Computed values

Q: What does r2SCAN give for Zr6Sn16TaTcO48 (space group P-31m)?
A: The unit cell volume (Z = 1) is 871.2 Å³.